DFT results

Tl2AgAuTe2 (P-6m2) was studied in r²SCAN+rVV10, where its principal EFG component Vzz at the Tl site equals 0.43 ×10²¹ V/m², its EFG asymmetry parameter η at the Tl site equals 0.00, its principal EFG component Vzz at the Ag site equals 15.6 ×10²¹ V/m² and its EFG asymmetry parameter η at the Ag site equals 0.00.

orthorhombic Cs2LiAlBi2 (Ibam) was studied in r²SCAN+rVV10, where its principal EFG component Vzz at the Bi site equals -32.1 ×10²¹ V/m², its EFG asymmetry parameter η at the Bi site equals 0.10, its size of the Bi NMR quadrupolar coupling CQ equals 327 MHz and its highest NQR transition frequency for Bi equals 54.5 MHz.

Hf9Mo4Co (P63/mmc) was studied in r2SCAN meta-GGA, where its principal EFG component Vzz at the Co site equals 8.49 ×10²¹ V/m², its EFG asymmetry parameter η at the Co site equals 0.00, its size of the Co NMR quadrupolar coupling CQ equals 86.2 MHz and its highest NQR transition frequency for Co equals 18.5 MHz.

tetragonal MgZrPd4Zn2 (P4/mmm) was studied in r2SCAN meta-GGA, where its principal EFG component Vzz at the Mg site equals 0.22 ×10²¹ V/m², its EFG asymmetry parameter η at the Mg site equals 0.00, its size of the Mg NMR quadrupolar coupling CQ equals 1.08 MHz, its highest NQR transition frequency for Mg equals 0.324 MHz, its principal EFG component Vzz at the Zr site equals 3.43 ×10²¹ V/m² and its EFG asymmetry parameter η at the Zr site equals 0.00.